Computed values

r2SCAN+rVV10 predicts that a (001)-oriented surface of bismuth selenobromide (space group Pnma, No. 62) (top layer Br, then Bi, from the bulk band edges) has a surface electron affinity of 4.8 eV.
r2SCAN+D3(BJ) gives Ir substituting for Hg in zinc-blende HgSe (space group F-43m) (1 in 16) a substitution energy of 2.1 eV.
DFT-r2SCAN gives BeAs2 (space group C2/c, No. 15) a bulk over shear modulus of 1.31, a longitudinal sound speed of 5.77 km/s, a transverse sound speed of 3.55 km/s, a mean sound speed of 3.91 km/s, a Debye temperature of 438 K and a minimum lattice thermal conductivity of 1.0 W/(m K).
DFT-r2SCAN gives HfTa14Nb (space group Cmmm) a calculated band gap with spin-orbit coupling of 0.00 eV.
r2SCAN+rVV10 predicts that C4H10ClNO (space group P-1) has an electrons per atom (filled shells, C 2p) of 2.8, a band centre from the valence band top (filled shells, C 2p) of -4.82 eV, an electrons per atom (filled shells, H 1s) of 0.7, a band centre from the valence band top (filled shells, H 1s) of -5.40 eV, an electrons per atom (filled shells, O 2p) of 4.5 and a band centre from the valence band top (filled shells, O 2p) of -3.38 eV.
DFT-r2SCAN predicts that CdHBr (space group P1, No. 1) has a highest zone-centre vibration of the computed cell of 4413 cm⁻¹.
r2SCAN+SOC predicts that negative charge carriers (e⁻) in Sr5Ca3Si4 (space group Pm, No. 6) (remark: The undoped crystal's own electrons and holes change the coefficient by 10 μV/K or more up to 10¹⁹ per cm³ at 900 K, and the second set's often at heavier doping and lower temperature too. Those values hang on the gap, and on giving electrons and holes the same relaxation time. r2SCAN usually makes a gap too narrow. HSE06 gives these bands a gap of 0.84 eV) has a highest power factor over relaxation time (with a coefficient of at least 100 microvolt per K, 300 K) of 3.0 ×10¹⁰ W/(m K² s) and a highest power factor over relaxation time (with a coefficient of at least 100 microvolt per K, 600 K) of 9.1 ×10¹⁰ W/(m K² s).
DFT-r2SCAN predicts that the interface between indium and InGaP2 (110) has an interface energy of 0.38 J/m².
HSE06 with spin-orbit coupling where it matters, at 300 K gives Sr3Ga2O6 (space group R3, No. 146) (carriers: electrons) a density-of-states mass of the electrons in HSE06 of 0.41 mₑ.
DFT-r2SCAN gives Cu5Zn2Ga2 (space group C2/m, No. 12) an interband ε2 (0.5 eV) of 90, an interband ε2 (0.75 eV) of 64, an interband ε2 (1 eV) of 38, an interband ε2 (1.25 eV) of 24, an interband ε2 (1.5 eV) of 17 and an interband ε2 (2 eV) of 10.
DFT-r2SCAN predicts that ScTiB4 (space group P6/mmm, No. 191) has a shear modulus of 240 GPa, a Young's modulus of 530 GPa, a Poisson ratio of 0.11, a density of 4.07 g/cm³, a hydrostatic bulk modulus of 223 GPa and a universal anisotropy index of 0.12.
DFT-r2SCAN predicts that La8Bi3Sb3 (space group C2, No. 5) has a largest atomic moment of 0.23 μB, a magnetisation of 0.10 T, a size of the spin polarisation at Fermi level of 21 % and a lead of parallel spins over the best other order of 5 meV per magnetic atom.